First-principles data

Pr2Ti3O8Cl2 (Pbcn) | r2SCAN meta-GGA (remark: 4f levels left out) | hull distance 0.0 meV atom⁻¹ | crystallographic density D_x 4.74 g/cm³
Cu2In2Hf3Se8 (C2/m) | r2SCAN meta-GGA | hull distance 51 meV atom⁻¹ | cohesive energy 4.52 eV/atom | crystallographic density D_x 6.93 g/cm³ | formation energy with SOC -1.059 eV/atom
PaCu5 (F-43m) | r2SCAN meta-GGA | hull distance 0.0 meV atom⁻¹ | cohesive energy 4.37 eV/atom | crystallographic density D_x 10.7 g/cm³ | formation energy with SOC -0.087 eV/atom
B4 Ni3 O10 Zn1 (#1) | r²SCAN+U | hull distance 19 meV atom⁻¹ | crystallographic density D_x 4.35 g/cm³
LiTlZnTe2 (C2/m) | r²SCAN+rVV10 | hull distance 42 meV atom⁻¹ | cohesive energy 2.76 eV/atom | crystallographic density D_x 6.26 g/cm³ | formation energy with SOC -0.595 eV/atom
Ca(XeF2)4(AsF6)2 (P21) | r²SCAN+rVV10 | hull distance 9 meV atom⁻¹ | cohesive energy 2.81 eV/atom | crystallographic density D_x 3.91 g/cm³ | formation energy with SOC -1.852 eV/atom
potassium palladium sulfide (K2Pd3S4) (#70) | r2SCAN meta-GGA | hull distance 0.0 meV atom⁻¹ | cohesive energy 3.71 eV/atom | crystallographic density D_x 4.13 g/cm³
C5H5CuN4 (#29) | r²SCAN+rVV10 | hull distance 196 meV atom⁻¹ | cohesive energy 4.89 eV/atom | crystallographic density D_x 2.02 g/cm³
SrCuHg2F8 (P-1) | r²SCAN+U | hull distance 40 meV atom⁻¹ | crystallographic density D_x 6.81 g/cm³ | formation energy with SOC -2.304 eV/atom
cesium thallium neptunium chloride (CsTl2NpCl6) (#14) | r²SCAN+U | hull distance 33 meV atom⁻¹ | crystallographic density D_x 4.58 g/cm³
potassium rhodium lead hydride (KRhPbH6) (#216) | r2SCAN meta-GGA | hull distance 52 meV atom⁻¹ | cohesive energy 2.72 eV/atom | crystallographic density D_x 5.22 g/cm³ | formation energy with SOC -0.119 eV/atom
sodium bismuth chloride (Na3Bi2Cl9) (#150) | r²SCAN+rVV10 | hull distance 74 meV atom⁻¹ | cohesive energy 3.00 eV/atom | crystallographic density D_x 3.17 g/cm³ | formation energy with SOC -1.489 eV/atom
Gd2GaSbO7 (Imma) | r2SCAN meta-GGA | hull distance 1 meV atom⁻¹ | cohesive energy 5.79 eV/atom | crystallographic density D_x 7.57 g/cm³ | formation energy with SOC -2.756 eV/atom
N2 S3 Sc4 (#12) | r2SCAN meta-GGA | hull distance 43 meV atom⁻¹ | cohesive energy 5.99 eV/atom | crystallographic density D_x 3.22 g/cm³
sodium dysprosium telluride (NaDyTe2) (#166) | r²SCAN+rVV10 (remark: 4f levels left out) | hull distance 0.0 meV atom⁻¹ | crystallographic density D_x 5.92 g/cm³ | formation energy with SOC -1.554 eV/atom
C10H11CdNO8 (P-1) | r²SCAN+rVV10 | hull distance 134 meV atom⁻¹ | cohesive energy 4.91 eV/atom | crystallographic density D_x 2.25 g/cm³
Gd3Cu2CmO8 (#99) | r²SCAN+U | hull distance 7 meV atom⁻¹ | crystallographic density D_x 8.94 g/cm³ | M_tot 0.00 μB per formula unit | formation energy with SOC -2.905 eV/atom
cubic Rb2TeI6 | r²SCAN+rVV10 | hull distance 11 meV atom⁻¹ | cohesive energy 2.31 eV/atom | crystallographic density D_x 4.54 g/cm³ | formation energy with SOC -0.863 eV/atom
C16H14N4O3S (#2) | r²SCAN+rVV10 | hull distance 328 meV atom⁻¹ | cohesive energy 4.97 eV/atom | crystallographic density D_x 1.56 g/cm³
C4H10Cl2N6O4Zn (#14) | r²SCAN+rVV10 | hull distance 22 meV atom⁻¹ | cohesive energy 4.38 eV/atom | crystallographic density D_x 2.12 g/cm³
Ba1 O8 S2 Sr1 (#164) | r2SCAN meta-GGA | hull distance 62 meV atom⁻¹ | cohesive energy 5.08 eV/atom | crystallographic density D_x 3.40 g/cm³
Si19 Te8 (#161) | r2SCAN meta-GGA | hull distance 109 meV atom⁻¹ | cohesive energy 3.91 eV/atom | crystallographic density D_x 4.40 g/cm³ | formation energy with SOC 0.050 eV/atom
C6H8N4S (#15) | r²SCAN+rVV10 | hull distance 194 meV atom⁻¹ | cohesive energy 4.62 eV/atom | crystallographic density D_x 1.57 g/cm³
potassium silver plutonium oxide (K2AgPu3O12) (#166) | r²SCAN+U | hull distance 131 meV atom⁻¹ | crystallographic density D_x 6.41 g/cm³
francium nickel oxide (Fr2NiO2) (#139) | r²SCAN+U+rVV10 | hull distance 0.0 meV atom⁻¹ | crystallographic density D_x 6.59 g/cm³ | formation energy with SOC -1.197 eV/atom
B1 Li1 O5 U1 (#14) | r2SCAN meta-GGA | hull distance 0.0 meV atom⁻¹ | cohesive energy 6.35 eV/atom | crystallographic density D_x 5.52 g/cm³ | formation energy with SOC -2.940 eV/atom
Ge1 K1 Te3 V1 (#11) | r²SCAN+rVV10 | hull distance 48 meV atom⁻¹ | cohesive energy 3.50 eV/atom | crystallographic density D_x 4.98 g/cm³ | formation energy with SOC -0.590 eV/atom
thortveitite-type In2Ge2O7 (C2/m) | r2SCAN meta-GGA | hull distance 0.0 meV atom⁻¹ | cohesive energy 4.79 eV/atom | crystallographic density D_x 5.66 g/cm³
copper cobalt oxide (Cu6CoO8) (#225) | r²SCAN+U (remark: One compound that might be among its lowest competing phases, Cu5Co19O32 (structure by analogy, space group R3m, with 56 atoms in its primitive cell), went uncalculated, so the energy above the hull may be too low) | hull distance 35 meV atom⁻¹
Tl4TiS4 (P21/c) | r²SCAN+rVV10 | hull distance 0.0 meV atom⁻¹ | cohesive energy 3.79 eV/atom | crystallographic density D_x 6.59 g/cm³ | formation energy with SOC -0.770 eV/atom
K1 Ni1 O4 P1 (#33) | r²SCAN+U | hull distance 28 meV atom⁻¹ | crystallographic density D_x 3.26 g/cm³
Nb-1212 (Sr2GdCu2NbO8) (#140) | r²SCAN+U | hull distance 5 meV atom⁻¹ | crystallographic density D_x 6.49 g/cm³